First-principles data

MS-PBEl run on CrMn2Pt [Fm-3m] (remark: doubtful) finished: volume of the conventional unit cell (16 atoms) = 230.8 Å³
DFT-r2SCAN run on La3Ag3Sb4 [I-43d] finished: volume of the conventional unit cell (Z = 4) = 1072 Å³
DFT-PBE run on Mn21B6Sn2 [Fm-3m] finished: volume of the conventional unit cell = 1224 Å³, number of atoms in the cell = 116
DFT-r2SCAN run on UMoO6 (uranyl molybdate) [R3] finished: volume of the conventional unit cell (hexagonal axes, 24 atoms) = 358.1 Å³
DFT-PBEsol run on HfZr4BN4 [Cm] finished: volume of the conventional unit cell = 243.2 Å³, number of formula units Z = 2, volume per atom = 12.16 Å³
DFT-r2SCAN run on ZrNi2Si2 [I4/mmm] finished: volume of the conventional unit cell (Z = 2) = 135.7 Å³, volume per atom = 13.57 Å³
DFT-PBE run on InSc3N4 [Pmm2] finished: volume of the conventional unit cell = 111.4 Å³, number of formula units Z = 1
PBE+D3(BJ) run on BiNbP2I2 [P2/m] finished: volume of the conventional unit cell (6 atoms) = 164.3 Å³
DFT-r2SCAN run on LiNaNb2Se6 [Pmm2] finished: volume of the conventional unit cell (10 atoms) = 297.0 Å³, volume per atom = 29.70 Å³
LC-ωPBE run on chalcopyrite zinc germanium diarsenide finished: volume of the conventional unit cell = 343.4 Å³, number of formula units Z = 4
DFT-PBE run on CrClF [Pmmn] finished: volume of the conventional unit cell = 139.7 Å³, number of atoms in the cell = 6
DFT-PBEsol run on Fe2CoRhAl4 [R-3m] finished: volume of the conventional unit cell (hexagonal axes) = 284.2 Å³, number of atoms in the cell = 24, volume per atom = 11.84 Å³
DFT-PBE run on TiAl9 [Cmmm] finished: volume of the conventional unit cell = 324.8 Å³, number of atoms in the cell = 20, volume per atom = 16.24 Å³
DFT-PBE run on KMnCr2Te3 [P21/m] finished: volume of the conventional unit cell (Z = 2) = 352.7 Å³
MACE-MPA-0 (machine-learned potential) run on Fe2CoPt3Ni2 [Pmm2] finished: volume of the conventional unit cell (Z = 1) = 105.9 Å³
r2SCAN+D4 run on SeOF2 (selenium oxydifluoride) [Pca21] finished: volume of the conventional unit cell (16 atoms) = 251.2 Å³
DFT-HSE06 run on RbLaSe4 [P4/nbm] finished: volume of the conventional unit cell (12 atoms) = 366.1 Å³
r2SCAN+rVV10 run on NiZrSe2 [P3m1] finished: volume of the conventional unit cell = 77.20 Å³, number of formula units Z = 1
r2SCAN+rVV10 run on NiTe (nickel monotelluride) [R-3m] finished: volume of the conventional unit cell (hexagonal axes, Z = 6) = 251.9 Å³
MACE-MPA-0 (machine-learned potential) run on SrPbMo2O8 [I-4] finished: volume of the conventional unit cell (Z = 2) = 373.3 Å³
r2SCAN+rVV10 run on LiAlGeTe4 [I-4] finished: volume of the conventional unit cell (Z = 2) = 434.0 Å³
DFT-PBEsol run on In2AlAs3 [I-4m2] finished: volume of the conventional unit cell = 315.8 Å³, number of atoms in the cell = 12, volume per atom = 26.31 Å³
DFT-r2SCAN run on Sr2Co2GaC [Immm] finished: volume of the conventional unit cell = 239.5 Å³, number of atoms in the cell = 12
DFT-r2SCAN run on CaPd2F8 [C2/m] finished: volume of the conventional unit cell = 313.3 Å³, number of formula units Z = 2, volume per atom = 14.24 Å³
r2SCAN+D3(BJ) run on C4H4N6Te5 [P21/c] finished: volume of the conventional unit cell (Z = 4) = 1430 Å³
DFT-r2SCAN run on La4RhPt2 [C2/m] finished: volume of the conventional unit cell (Z = 2) = 410.2 Å³, volume per atom = 29.30 Å³
vdW-DF-C09 run on Ga6P5As [P3m1] finished: volume of the conventional unit cell (Z = 1) = 253.3 Å³
DFT-HSE06 run on MoNi3 [P63/mmc] finished: volume of the conventional unit cell = 91.79 Å³, number of atoms in the cell = 8, volume per atom = 11.47 Å³
r2SCAN+U run on Ti22WO48 [P2/m] finished: volume of the conventional unit cell (Z = 1) = 756.9 Å³
DFT-r2SCAN run on SrCu2F11 [I4/mcm] finished: volume of the conventional unit cell = 841.1 Å³, number of atoms in the cell = 56, volume per atom = 15.02 Å³
PBE+D3(BJ) run on SnZnO2 [P4mm] finished: volume of the conventional unit cell (Z = 1) = 67.26 Å³
DFT-PBEsol run on Mg2Au2Ga [Fdd2] finished: volume of the conventional unit cell = 736.9 Å³, number of atoms in the cell = 40